Formula; Space group; Case; Functional; Remark; Result
MnFeCrO4; Imma; -; r²SCAN+U; -; B_0 180 GPa
SnTe2 (tin ditelluride); Fd-3m; -; SevenNet-l3i5 (machine-learned potential); -; "G_H 6.09 GPa; aggregate Young's modulus Y (VRH) 16.32 GPa; single-crystal elastic constant C11 22.27 GPa; single-crystal elastic constant C12 14.45 GPa; single-crystal elastic constant C44 8.19 GPa; Voigt-Reuss-Hill Poisson ratio ν_VRH 0.341"
Ca4NSbTe; Cmcm; -; DFT-r2SCAN; -; V/N 26.1 Å3/atom
HfTi2GaC; P4/mmm; -; DFT-r2SCAN; -; "worst-axis ρ_0λ 19.0 ×10⁻¹⁶ Ω m²; transport spin polarization -42 %"
NbS (niobium(II) sulfide); Cmcm; -; DFT-PBEsol; -; "D_calc 6.860 g cm⁻³; mean nearest-neighbour distance 2.499 Å; a-axis length 3.251 Å; unit cell dimension b 5.641 Å; lattice parameter c 6.598 Å; ⟨d⟩ from the Nb site to its 6 NNs 2.500 Å"
Rb3CoF6; P-1; -; r²SCAN+U; -; "electron DOS effective mass 24 m0; electron effective density of states (Nc) at 300 K 2.9e+21 cm⁻³; energy separation to the next conduction band of the same spin 0.16 eV; valence band DOS mass 24 m0; 300 K effective density of valence-band states N_V 2.9e+21 cm⁻³; spacing between the uppermost valence band and the next one of like spin 0.03 eV"
Hf3Nb2In3; Immm; -; DFT-r2SCAN; -; worst-axis ρ_0λ 24.7 ×10⁻¹⁶ Ω m²
H-lanthanum orthoborate; -; -; HSE06+D3; -; calculated E_g 6.32 eV
boron suboxide (10-11) with a dimolybdenum nitride (100) overlayer; -; -; r²SCAN+rVV10 with HSE06 band edges; this method failed a lab check: a barrier's change between two metals on one substrate; "Schottky barrier height for electrons 1.56 eV; Schottky barrier height for holes 1.25 eV"
Mg2TeO5(100) surface; C2/c; -; the study of adsorption in HSE06 (starting from r²SCAN's structures); -; adsorption energy E_ads of H at the HSE06 level -0.021 eV
Hf2Ni4ZnIn(10-10) surface; P-3m1; 10.8 Å thick film; DFT-r2SCAN; -; γ_surf 2.30 J/m²
CuMnCrO4; Imma; (110) surface, ending in Cu over 2 O, from the bulk band edges; DFT-HSE06; -; surface electron affinity (EA) 3.61 eV
IrPtB; P21/m; -; DFT-r2SCAN; -; "unscreened Drude ħω_p 7.05 eV; smallest principal value of unscreened ħω_p 6.33 eV; −ε_1/ε_2 at 633 nm 0.55; α_s (opaque sample) 32 %; daylight transmission at 10 nm thickness 28 %; hyperbolic bandwidth 0.00 eV"
Ag2O3 (silver sesquioxide); Fdd2; -; DFT-r2SCAN; -; "fixed-lattice dE_VBM/dT at 300 K 0.13 meV/K; zero-point shift ΔE_VBM without lattice expansion 38 meV; VBM renormalization at 300 K without thermal expansion 62 meV"
Sr3(BO3)P; P63/mmc; La substituting for Sr, 2b position, fractional coordinates 0, 0, 0.25, optimal growth conditions for forming the defect; r²SCAN with HSE06 band edges; further charges may be stable; defect formation enthalpy with the Fermi energy at midgap 0.02 eV
Mg3PdAl3Ge2; P-62m; -; PET-MAD-S 1.6 (machine-learned potential); -; "single-crystal elastic constant C44 36.25 GPa; Voigt-Reuss-Hill Poisson ratio ν_VRH 0.282; longitudinal acoustic velocity (polycrystalline average) 5.261 km/s; polycrystalline shear wave velocity 2.900 km/s; Θ_D (elastic) 370.5 K"
Tl4SiS4; Cc; -; r²SCAN+rVV10; -; ΔE_f -0.63 eV/atom
V5Ge2Si; I4/mcm; -; DFT-r2SCAN; -; V/N 13.4 Å3/atom
CrB-type vanadium monoboride; Cmcm; ε_biax = +2.4% in the (100) plane; DFT-HSE06; -; lowest Γ-point phonon frequency excluding acoustic modes (imaginary reported as negative) 252.6 cm⁻¹
Ti2Ag; I4/mmm; -2% [100] uniaxial strain; DFT-HSE06; -; V/N 17.0 Å3/atom
C4H14MnN8O6; P-1; -; r²SCAN+rVV10; -; c_V(298 K) 1.09 kJ/(kg K)
C15H13Cl2NOS; P-1; -; r²SCAN+rVV10; -; "distance between the nearest carbon and hydrogen atoms 1.08 Å; distance between the nearest carbon and oxygen atoms 1.24 Å; distance between nearest carbon atoms 1.36 Å; distance between the nearest carbon and nitrogen atoms 1.36 Å; distance between the nearest carbon and chlorine atoms 1.71 Å; distance between the nearest carbon and sulfur atoms 1.72 Å"
CaGeO3 wollastonite; P-1; neutral Ge vacancy, site 2i at 0.23 0.11 0.32, Ge-rich; DFT-r2SCAN; -; defect formation enthalpy ΔH_f 8.71 eV
MnRhSbO6; P-31c; -; DFT-HSE06; -; calculated E_g 0.00 eV
Hf4NiAl; I422; -; DFT-PBEsol; -; "in-plane ρλ product 21.36 10⁻¹⁶ Ω m²; ρ_0λ along c 12.29 10⁻¹⁶ Ω m²; Voigt-Reuss-Hill Poisson ratio ν_VRH 0.414; longitudinal acoustic velocity (polycrystalline average) 3.636 km/s; polycrystalline shear wave velocity 1.390 km/s; Θ_D (elastic) 177.8 K"
Sc3Ni2CuZn3; P-62m; -; DFT-r2SCAN; -; N(E_F) 0.73 per eV per atom
monoclinic zirconium(IV) oxide; -; Ge substituting for Zr next to Sc substituting for Zr; DFT-HSE06; -; "spin magnetic moment in the 0 charge state 1 μB; spin magnetic moment in the -1 charge state 0 μB; spin magnetic moment in the -3 charge state 0 μB"
Immm Sr2PdO3(001) on Cmcm BaCu4S3(010); -; -; r²SCAN+rVV10 with HSE06 band edges; -; "VBO (Sr2PdO3 relative to BaCu4S3) -0.70 eV; CBO (Sr2PdO3 relative to BaCu4S3) 0.46 eV"
Pd3RhSe8; R-3m; -; r²SCAN+rVV10; -; ΔE_f -0.32 eV/atom
K4SrU3O12; Im-3m; free carriers (electrons); r²SCAN + SOC; "The undoped crystal's own electrons and holes change the coefficient by 10 μV/K or more up to 10¹⁸ per cm³ at 900 K, and the second set's often at heavier doping and lower temperature too. Those values hang on the gap, and on giving electrons and holes the same relaxation time. r2SCAN usually makes a gap too narrow; The electrons are so heavy that they may hop rather than move in bands, which the calculation assumes"; "maximum PF/τ at 300 K 3.0 ×10¹⁰ W/(m K² s); maximum PF/τ at 600 K 4.0 ×10¹⁰ W/(m K² s); maximum PF/τ at 900 K 5.2 ×10¹⁰ W/(m K² s)"
CuZn2Si; Pmm2; -; DFT-PBEsol; -; ΔE_f 0.12 eV/atom
BeZnGe2As4; I-4; Al substituting for Be; DFT-HSE06; -; "(+1/0) donor level above the valence band 1.28 eV; (+1/0) donor level below the conduction band 0.02 eV"